DFT results

1. EuCu₄Al₈ [I4/mmm]: r2SCAN electrons per atom (filled shells, Al 3p) 2.3, band centre from the Fermi level (filled shells, Al 3p) -4.20 eV
2. CuNiSbS₄ [Imma]: r2SCAN electrons per atom (filled shells, Cu 3d) 9.7, band centre from the valence band top (filled shells, Cu 3d) -2.13 eV, electrons per atom (filled shells, Ni 3d) 8.5, band centre from the valence band top (filled shells, Ni 3d) -2.55 eV, electrons per atom (filled shells, Sb 5s) 1.5, band centre from the valence band top (filled shells, Sb 5s) -10.66 eV
3. AgZrSnS₄ [Imma]: r2SCAN electrons per atom (filled shells, S 3p) 4.7, band centre from the Fermi level (filled shells, S 3p) -3.55 eV
4. Sr₂FeScAsO₃ [P4/nmm]: r2SCAN electrons per atom (filled shells, As 4p) 4.4, band centre from the valence band top (filled shells, As 4p) -3.18 eV, electrons per atom (filled shells, O 2p) 5.2, band centre from the valence band top (filled shells, O 2p) -3.82 eV
5. Ru₂Rh₃Pt₃ [Immm]: r2SCAN electrons per atom (filled shells, Ru 4d) 7.1, band centre from the Fermi level (filled shells, Ru 4d) -3.23 eV, electrons per atom (filled shells, Rh 4d) 8.2, band centre from the Fermi level (filled shells, Rh 4d) -2.94 eV, electrons per atom (filled shells, Pt 5d) 8.8, band centre from the Fermi level (filled shells, Pt 5d) -3.99 eV
6. ErAl [Pbcm]: r2SCAN electrons per atom (filled shells, Er 5d) 2.1, band centre from the Fermi level (filled shells, Er 5d) -1.73 eV, electrons per atom (filled shells, Al 3p) 2.3, band centre from the Fermi level (filled shells, Al 3p) -2.43 eV
7. YNb2Ge2 [I4/mmm]: r2SCAN electrons per atom (filled shells, Ge 4p) 3.0, band centre from the Fermi level (filled shells, Ge 4p) -3.24 eV
8. ThCoBN [P4/nmm]: r2SCAN electrons per atom (filled shells, B 2p) 2.2, band centre from the Fermi level (filled shells, B 2p) -4.25 eV, electrons per atom (filled shells, N 2p) 3.9, band centre from the Fermi level (filled shells, N 2p) -4.71 eV